Calculated properties

At the MACE-MPA-0+D3(BJ) (machine-learned potential) level, zincblende MgTe shows a unit cell volume of 262.3 Å³, a number of atoms in the cell of 8 and a volume per atom of 32.79 Å³.

According to r2SCAN, Pt2Ag [Pnma, no. 62] has a cell volume (Z = 4) of 189.7 Å³ and a volume per atom of 15.81 Å³.

According to PBEsol, SrScAg2Ga2 [P-3m1, no. 164] has a unit cell volume of 129.0 Å³ and a number of atoms in the cell of 6.

According to HISS+SOC, HfNi4Li [F-43m, no. 216] has a unit cell volume of 296.7 Å³ and a number of formula units Z of 4.

At the HSE06 level, Pb2Zn5S7 [R3m, no. 160] shows a conventional cell volume (hexagonal axes) of 980.2 Å³ and a number of atoms in the cell of 42.

At the PBEsol level, VNb3N4 [R-3m, no. 166] shows a unit cell volume (hexagonal axes, 24 atoms) of 240.0 Å³.

At the r2SCAN level, LiIr3 [P63/mmc, no. 194] shows a volume of the unit cell of 107.8 Å³ and a number of atoms in the cell of 8.

At the r2SCAN level, ThCd2 [P6/mmm, no. 191] shows a volume of the conventional unit cell of 76.28 Å³ and a number of atoms in the cell of 3.

According to r2SCAN, EuThSi2O7 [C2, no. 5] has a unit cell volume of 318.8 Å³ and a number of atoms in the cell of 22.

At the PET-OMAD-S (machine-learned potential) level, Hf2CN [R-3m, no. 166] shows a unit-cell volume (hexagonal axes) of 141.8 Å³ and a number of formula units Z of 3.

According to PBEsol+U, ordered Mg0.75Zn0.25O [Pm-3m, no. 221] has a unit cell volume of 75.75 Å³ and a number of atoms in the cell of 8.

At the r2SCAN level, WS3 [P4/ncc] shows a unit cell volume (Z = 4) of 402.8 Å³.